Calculated properties

Sc4Pt2Zn3 (space group P-3m1) by r²SCAN → E_hull 38 meV atom⁻¹, cohesive energy Ec 4.34 eV/atom, density of states at the Fermi level 0.63 per eV per atom, bare Sommerfeld coefficient 13.32 mJ/(mol K²), D_calc 7.83 g/cm^3, formation energy with SOC -0.790 eV/atom
Cr3Ir2N (space group P4132) by r²SCAN → E_hull 173 meV atom⁻¹, cohesive energy Ec 5.20 eV/atom, density of states at the Fermi level 0.60 per eV per atom, bare Sommerfeld coefficient 8.52 mJ/(mol K²), D_calc 12.33 g/cm^3, formation energy with SOC -0.287 eV/atom
La4RuIr (space group C2/c) by r²SCAN → E_hull 28 meV atom⁻¹, cohesive energy Ec 5.33 eV/atom, density of states at the Fermi level 0.81 per eV per atom, bare Sommerfeld coefficient 11.52 mJ/(mol K²), D_calc 7.51 g/cm^3, formation energy with SOC -0.459 eV/atom
TiAl (titanium aluminide) (space group R-3m), (0001) surface, 9.1 Å slab by PBEsol+DMFT → Sommerfeld coefficient γ 2.602 mJ/(mol K²)
Sc3Ru2Ga (space group P4/mmm) by PBEsol+DMFT → Sommerfeld coefficient γ 8.196 mJ/(mol K²)
Th3Ni4Si4 (space group Immm) by r²SCAN → E_hull 0.0 meV atom⁻¹, cohesive energy Ec 5.87 eV/atom, density of states at the Fermi level 0.60 per eV per atom, bare Sommerfeld coefficient 15.5 mJ/(mol K²), D_calc 8.89 g/cm^3, formation energy with SOC -0.873 eV/atom
BiCrTeO6 (space group P-31c) by r²SCAN+U → isochoric heat capacity CV at T = 50 K 28.8 J/(mol K), isochoric heat capacity CV at T = 100 K 66.6 J/(mol K), isochoric heat capacity CV at T = 200 K 129.6 J/(mol K), isochoric heat capacity CV at T = 298 K 167.4 J/(mol K), isochoric heat capacity CV at T = 600 K 207.0 J/(mol K), isochoric heat capacity CV at T = 1000 K 217.8 J/(mol K)
Na4CoTeO6 (space group P2/c) by r²SCAN+U → entropy of lattice vibrations at 50 K 12 J/(mol K), entropy of lattice vibrations at 100 K 53 J/(mol K), entropy of lattice vibrations at 200 K 154 J/(mol K), entropy of lattice vibrations at 298 K 240 J/(mol K), entropy of lattice vibrations at 600 K 425 J/(mol K), entropy of lattice vibrations at 1000 K 571 J/(mol K)